r2SCAN+rVV10 predicts that Fm-3m Au(110) on F-43m BAs(110) has a d_min (film–substrate) of 2.17 Å and an interface dipole Δ of -0.00634 eV. r2SCAN+rVV10 gives Fm-3m Co2MnSi(110) grown on Fd-3m Ge(110) a d_min (film–substrate) of 2.30 Å and an interface dipole Δ of 0.206 eV. r2SCAN+rVV10 predicts that I4/mcm Nb5Si3(110) grown on Cmce FeSi2(201) has a d_min (film–substrate) of 2.22 Å and an interface dipole Δ of -0.58 eV. r2SCAN+rVV10 gives I41/amd YSi2(103) on Pnma GeSe(100) a d_min (film–substrate) of 2.57 Å and an interface dipole Δ of 0.01 eV. r2SCAN+rVV10 gives Pm-3m TbHg(111) grown on P-421m BaTe3(100) a d_min (film–substrate) of 2.92 Å and an interface dipole Δ of -1.52 eV. r2SCAN+rVV10 gives Cmcm VB(010) grown on Ia-3 Dy2O3(110) a d_min (film–substrate) of 1.82 Å and an interface dipole Δ of 2.53 eV. r2SCAN+rVV10 gives Fm-3m TaC(100) grown on Pmn21 AgCu2PS4(110) a d_min (film–substrate) of 2.59 Å and an interface dipole Δ of -0.01 eV. r2SCAN+rVV10 gives Fm-3m Rh(100) grown on 4H SiC(10-10) a d_min (film–substrate) of 2.00 Å and an interface dipole Δ of -0.0547 eV. r2SCAN+rVV10 predicts that Fm-3m Ag(111) grown on F-43m InAs(111)A has a d_min (film–substrate) of 2.84 Å and an interface dipole Δ of 0.549 eV. r2SCAN+rVV10 gives P63/mmc Pt2Si3(10-10) grown on Fm-3m MgS(100) a d_min (film–substrate) of 2.24 Å and an interface dipole Δ of 1.23 eV. r2SCAN+rVV10 gives Pnma TiSi(210) grown on Fd-3m Lu2Ti2O7(100) a d_min (film–substrate) of 1.87 Å and an interface dipole Δ of -0.819 eV. r2SCAN+rVV10 gives Pbcn Mo2C(101) grown on I4/mcm RbN3(100) a d_min (film–substrate) of 2.22 Å and an interface dipole Δ of 1.69 eV. r2SCAN+rVV10 gives P42/mnm CrO2(100) on I41md TaP(001) a d_min (film–substrate) of 1.94 Å and a contact potential Vc of 1.87 eV. r2SCAN+rVV10 predicts that Cmc21 Si2N2O(100) on Pbcm PbO(100) has a d_min (film–substrate) of 2.41 Å. r2SCAN+rVV10 gives P-3m1 NiTe2(0001) grown on F-43m BeS(110) a d_min (film–substrate) of 3.46 Å and an interface dipole Δ of -0.05 eV. r2SCAN+rVV10 gives Cmc21 WP2(111) grown on Pnma Sb2Se3(100) a d_min (film–substrate) of 2.34 Å and an interface dipole Δ of -0.215 eV. r2SCAN+rVV10 predicts that Ia-3 Sc2O3(110) on Fd-3m C(110) has a d_min (film–substrate) of 1.44 Å. r2SCAN+rVV10 predicts that Fm-3m Au(110) on F-43m ZnSe(110) has a d_min (film–substrate) of 2.55 Å and an interface dipole Δ of 0.06 eV. r2SCAN+rVV10 predicts that Fd-3m LiGa(110) grown on Fm-3m MgO(100) has a d_min (film–substrate) of 1.94 Å and an interface dipole Δ of 1.14 eV. r2SCAN+rVV10 gives P63/mmc Cr2AlC(10-10) grown on R-3m SrCN2(11-20) a d_min (film–substrate) of 2.04 Å and an interface dipole Δ of 1.36 eV. r2SCAN+rVV10 predicts that I4/mmm Pt2Si(101) grown on P41212 TeO2(100) has a d_min (film–substrate) of 2.21 Å and an interface dipole Δ of 0.677 eV. r2SCAN+rVV10 gives P63/mmc Ti2AlN(0001) grown on C2/c ZnSiO3(100) a d_min (film–substrate) of 2.13 Å. r2SCAN+rVV10 gives Fd-3m TiW(100) [bcc (100)] grown on F-43m GaN(100), fit 2 a d_min (film–substrate) of 2.04 Å and an interface dipole Δ of -3.10 eV. r2SCAN+rVV10 gives Pn-3m Cu2O(110) on P21/m HfS3(001) a d_min (film–substrate) of 2.17 Å. r2SCAN+rVV10 gives Fddd TiSi2(001) grown on R-3m BaSiF6(11-20) a d_min (film–substrate) of 2.19 Å and an interface dipole Δ of 0.47 eV. r2SCAN+rVV10 predicts that I-4 Ni3P(110) grown on Fm-3m CsH(100) has a d_min (film–substrate) of 1.56 Å and an interface dipole Δ of 4.09 eV. r2SCAN+rVV10 gives P21/c MoO2(010) grown on Fm-3m SrTe(100) a d_min (film–substrate) of 2.46 Å and an interface dipole Δ of 1.93 eV. r2SCAN+rVV10 predicts that P63/mmc Zn(0001) grown on P-4m2 Si3Ge(210) [diamond structure (310)] has a d_min (film–substrate) of 2.42 Å and an interface dipole Δ of -0.91 eV. r2SCAN+rVV10 predicts that P4/nmm Ta2Se(001) grown on Fm-3m PbS(100) has a d_min (film–substrate) of 3.35 Å. r2SCAN+rVV10 predicts that Pa-3 PdSb2(100) grown on I4/mmm Ca4Bi2O(001) has a d_min (film–substrate) of 2.96 Å and an interface dipole Δ of 0.85 eV. r2SCAN+rVV10 predicts that P3221 SiO2(10-10) grown on C2/c BiVO4(010) has a d_min (film–substrate) of 1.64 Å. r2SCAN+rVV10 predicts that Pm-3m YPd3(111) on P63/mmc Li3As(0001) has a d_min (film–substrate) of 2.37 Å and an interface dipole Δ of 2.10 eV.